Calculated properties

Calculations on the tetragonal Nb$_{4}$N$_{5}$ (001)/α-W (100) interface with r²SCAN+rVV10 yield a work of separation of 5.99 J/m², a shortest distance across of 2.00 Å and a contact potential of -1.20 eV.
Calculations on the chalcopyrite ZnSnSb$_{2}$ (110)/orthorhombic YBO$_{3}$ (100) interface with r²SCAN+rVV10 yield a work of separation of 0.74 J/m², a shortest distance across of 2.03 Å and an interface dipole of 1.64 eV.
With r²SCAN+rVV10, we obtain for the hexagonal Nd (0001)/cubic BaS (100) interface (remark: this method failed a lab check: work of separation) a work of separation of 0.87 J/m².
Calculations on Fd-3m MgCu2(111) on Fm-3m Cu(111) with r²SCAN+rVV10 yield a work of separation of 3.36 J/m², a shortest distance across of 2.47 Å and a contact potential of -0.44 eV.
With r²SCAN+rVV10, we obtain for the monoclinic MoO$_{2}$ (10-1)/rhombohedral KNdS$_{2}$ (10-14) interface (remark: this method failed a lab check: work of separation) a work of separation of 0.649 J/m².
Calculations on the anti-ThCr2Si2-type Gd$_{2}$BiO$_{2}$ (103)/cubic HfN (100) interface with r²SCAN+rVV10 yield a work of separation of 1.67 J/m², a shortest distance across of 2.07 Å and a contact potential of 1.73 eV.
Calculations on the hexagonal CdS (11-20)/orthorhombic ScAlN$_{2}$ (010) [wurtzite (10-10)] interface, coincidence cell 2 with r²SCAN+rVV10 yield a work of separation of 1.34 J/m², a shortest distance across of 2.14 Å and an interface dipole of 1.85 eV.
Calculations on the tetragonal Zr$_{2}$Ni (101)/rhombohedral LiNbO$_{3}$ (11-20) interface with r²SCAN+rVV10 (remark: this method failed a lab check: work of separation) yield a work of separation of 2.36 J/m².
With r²SCAN+rVV10, we obtain for the cubic BaNbO$_{3}$ (111)/rhombohedral Sb (0001) interface a work of separation of 1.78 J/m², a shortest distance across of 2.84 Å and a contact potential of -0.15 eV.
With r²SCAN+rVV10, we obtain for Ir(111) on CaTiO3(001) (orthorhombic perovskite structure) (remark: this method failed a lab check: a work of adhesion's change between two substrates) a work of separation of 1.09 J/m², a work of adhesion (at most twice the metal's surface energy) of 1.09 J/m² and a contact angle of 129 degrees.
With r²SCAN+rVV10, we obtain for HfO$_{2}$ (111) (baddeleyite type) with a Ta (110) overlayer (remark: this method failed a lab check: a work of adhesion's change between two substrates) a work of separation of 2.28 J/m², a work of adhesion (at most twice the metal's surface energy) of 2.28 J/m² and a contact angle of 102 degrees.
With r²SCAN+rVV10, we obtain for the cubic Ge (110)/orthorhombic ScAlO$_{3}$ (100) interface a work of separation of 0.99 J/m², a shortest distance across of 1.91 Å and an interface dipole of 0.96 eV.
With r²SCAN+rVV10, we obtain for P4mm PbTiO3(100) on C2/m BiSe2(100) a work of separation of 0.78 J/m², a shortest distance across of 2.24 Å and an interface dipole of -0.84 eV.
Calculations on the monoclinic Pt$_{5}$Se$_{4}$ (001)/antifluorite Na$_{2}$Te (111) interface with r²SCAN+rVV10 (remark: this method failed a lab check: work of separation) yield a work of separation of 0.540 J/m².
Calculations on the cubic SrTl (110)/tetragonal BiOBr (001) interface with r²SCAN+rVV10 (remark: this method failed a lab check: work of separation) yield a work of separation of 0.57 J/m².
With r²SCAN+rVV10, we obtain for the rhombohedral NaYS$_{2}$ (10-14)/cubic Ge (100) interface a work of separation of 0.971 J/m², a shortest distance across of 2.44 Å and an interface dipole of -1.47 eV.